We ran r²SCAN+rVV10 on Y6Sn2BiSe3 in C2/m and found that its interband part of Im ε(ω) at a photon energy of 3 eV is 9.5 and its interband part of Im ε(ω) at a photon energy of 5 eV is 8.4.
We ran r²SCAN+U+rVV10 on monoclinic VCs2Cl4F2 in #12 and found that its magnitude of C_Q(V) is 0.377 MHz, its highest NQR transition frequency for V is 0.079 MHz, its EFG V_zz (Cl) is 12.1 ×10²¹ V/m², its asymmetry parameter of the electric field gradient at Cl is 0.15, its magnitude of C_Q(Cl) is 23.9 MHz and its highest NQR transition frequency for Cl is 12.0 MHz.
When monoclinic PuU2Cs2Te6 in #12 is calculated with r²SCAN+rVV10, the ΔE_hull is 8 meV atom⁻¹, the atomization energy per atom is 4.20 eV per atom, the crystallographic density D_x is 6.09 g/cm3 and the E_form (SOC) is -1.246 eV per atom.
When Th3P4 in I-43d is calculated with HSE06 with spin-orbit coupling where it matters, at 300 K, the n-type DOS effective mass m_d* at the HSE06 level is 0.48 m_0.
We ran r2SCAN on W2AlB in P63/mmc and found that its volume-normalised absorption cross-section of a small spherical particle in water over 400–700 nm is 12 μm²/μm³ and its volume-normalised absorption cross-section of a small spherical particle in water over 700–1350 nm is 6.9 μm²/μm³.
When rhombohedral CrGeOS in #160 is calculated with r²SCAN+rVV10, the EFG V_zz (S) is -5.32 ×10²¹ V/m², the asymmetry parameter of the electric field gradient at S is 0.16, the magnitude of C_Q(S) is 8.93 MHz and the highest NQR transition frequency for S is 4.49 MHz.
We ran r2SCAN on IrAl3 in P63/mmc (at 600 K) (remark: metallic, and in good metals electrons carry most of the heat; by r2SCAN, their part is 28 W/(m K) at 300 K; the lattice part leaves out scattering by electrons, so may be too high) and found that its κ_lat is 2.6 W m⁻¹ K⁻¹, its isotope-pure lattice thermal conductivity (LTC) is 2.6 W m⁻¹ K⁻¹, its lattice contribution to the thermal conductivity with 100 nm grains is 2.3 W m⁻¹ K⁻¹, its thermal diffusivity α (lattice only) is 1.0 mm²/s, its volumetric heat capacity at constant volume is 2.62 MJ/(m³ K) and its anharmonic phonon line width in % of frequency (heat-capacity-weighted average) is 5.9.
We ran PET-MAD-S 1.6 (machine-learned potential) on NiAs-type ScTe in P63/mmc (-1% uniaxial strain along [1-100]) and found that its lowest ω_opt(Γ) (< 0 if imaginary) is 119.5 cm^-1.
We ran r2SCAN on ThPSe in P4/nmm and found that its unscreened Drude plasma frequency ħω_p is 4.77 eV, its lowest principal unscreened plasma frequency is 0.92 eV, its energy of the lowest plasmon mode is 17.32 eV, its absorptance averaged over the solar spectrum in the opaque limit is 54 %, its luminous transmittance of a 10 nm thick film is 62 % and its width of the hyperbolic region is 1.11 eV.
We ran r2SCAN on tetragonal AgPt8 in #139 and found that its C11 is 355 GPa, its C12 is 180 GPa, its C13 is 216 GPa, its C33 is 318 GPa, its C44 is 86.7 GPa and its C66 is 52.1 GPa.
We ran r2SCAN on monoclinic W2SnO8 in #13 (T/K = 600) and found that its phonon thermal conductivity in the a direction inside one 100 nm grain is 3.4 W m⁻¹ K⁻¹, its lattice contribution to the thermal conductivity along b within one grain of size 100 nm is 2.6 W m⁻¹ K⁻¹ and its grain-interior phonon thermal conductivity parallel to c at 100 nm grain size is 3.5 W m⁻¹ K⁻¹.
When the neutral v_Pt defect in monoclinic Cu3Pt2 in #12 (30 atoms per supercell) is calculated with PBEsol, the DOS within ~0.4 eV of E_F is 0.617 states/eV per atom.
We ran r2SCAN on monoclinic ZnMg2S3 in #9 and found that its formation energy per atom is -1.41 eV per atom.
We ran r2SCAN on a (011) slab of MnP-type NiSi in #62 (spin-paired calculation) and found that its surface energy per unit area is 1.73 J m-2.
When Mg2Pd5As2 in P4/mmm is calculated with r2SCAN, the EFG V_zz (As) is 8.85 ×10²¹ V/m², the asymmetry parameter of the electric field gradient at As is 0.00, the magnitude of C_Q(As) is 66.5 MHz and the highest NQR transition frequency for As is 33.3 MHz.
When Sc6MnP2 in P-62m is calculated with r2SCAN, the site-resolved magnetic moment (Mn) is -3.20 μ_B.
We ran r²SCAN+rVV10 on monoclinic Ag7Te3S in #8 and found that its crystallographic density D_x is 7.53 g/cm3, its ΔE vs. competing phases is 56 meV atom⁻¹, its atomization energy per atom is 3.01 eV per atom and its N(E_F) is 0.38 per eV per atom.
We ran r²SCAN with HSE06 band edges on the Nb_Ti defect in monoclinic Sr2TiO9P2 in #9 (remark: further charges may be stable) and found that its ZPL (h⁺ capture at q = 0) is 3.63 eV, its structural relaxation energy after a defect of charge 0 captures a hole is 0.85 eV, its mean energy of the phonons coupled to hole capture by a centre of charge 0 is 96 meV, its Huang–Rhys factor S (lower bound, hole capture, q = 0) is 8.8 and its luminescence peak if a centre of charge 0 captures a hole radiatively is 2.78 eV.
When orthorhombic Co3TaSc2 in #65 is calculated with r2SCAN, the density of states at the Fermi level with spin-orbit coupling is 0.33 per eV per atom and the cohesive energy E_c including the spin-orbit interaction is 5.21 eV per atom.
We ran r2SCAN on orthorhombic Co2Cr in #63 and found that its mean Cr spin magnetic moment including the spin polarization it induces is 2.66 μ_B.
We ran r2SCAN on tetragonal AlBe2PN4 in #82 and found that its shear modulus μ is 169 GPa and its E-modulus is 405 GPa.
We ran r2SCAN on orthorhombic PbCaRbF7 in #63 and found that its ΔE_hull is 0.0 meV atom⁻¹, its atomization energy per atom is 4.17 eV per atom, its crystallographic density D_x is 4.60 g/cm3 and its E_form (SOC) is -2.965 eV per atom.
When tetragonal Zn2MgS2Se in #119 (sheared by +0.75% between the [110] and [001] axes) is calculated with r2SCAN, the mean nearest-neighbor separation is 2.386 Å, the shortest Zn–neighbor distance in the first coordination shell is 2.361 Å and the longest Zn–neighbour distance in the first coordination sphere is 2.439 Å.
We ran r2SCAN on Ho3Rh9Sn3Si2 in P-62m and found that its C11 is 272 GPa, its C12 is 104 GPa, its C13 is 129 GPa, its C33 is 268 GPa and its C44 is 82.2 GPa.
When the Sn(3d) photoemission peak of tetragonal Sn2Ru in #140 (reference: white tin, in space group 141) is calculated with r2SCAN, the core-level binding energy referenced to the Fermi level is 484.86 eV, the XPS chemical shift is -0.04 eV, the initial-state contribution to the binding energy shift is -0.22 eV and the core-level shift due to final-state effects is 0.18 eV.
We ran r2SCAN on rhombohedral Pt2Rh7La3 in #166 and found that its 5d-projected local density of states at the Fermi level per eV per lanthanum atom is 0.26, its 4f-projected local density of states at the Fermi level per eV per lanthanum atom is 0.050, its 4d-projected local density of states at the Fermi level per eV per rhodium atom is 0.82 and its 5d-projected local density of states at the Fermi level per eV per platinum atom is 0.46.
We ran r²SCAN+rVV10 on monoclinic ZnNaKS2 in #15 and found that its CBM effective mass is 0.30 m_0.
When monoclinic C5H12ClGaO in #14 is calculated with r²SCAN+rVV10, the ΔE_hull is 65 meV atom⁻¹, the atomization energy per atom is 4.09 eV per atom and the crystallographic density D_x is 1.57 g/cm3.
We ran r²SCAN+U on monoclinic CeBa2SbO6 in #12 (T/K = 300) and found that its 50% thermal conductivity accumulation frequency at 100 nm grain size is 105 cm^-1 and its 90% thermal conductivity accumulation frequency at 100 nm grain size is 327 cm^-1.
We ran B3PW91 on monoclinic C4H9N5 in #15 and found that its computed bandgap energy is 7.30 eV.
When rhombohedral SnPdBa2 in #160 is calculated with r²SCAN+rVV10, the real dielectric function ε_1(633 nm) is -3.6 and the imaginary permittivity ε″ at 633 nm is 7.6.
When triclinic C7H10O5 in #1 (at 3 GPa) is calculated with TASK, the computed min. direct gap is 5.873 eV.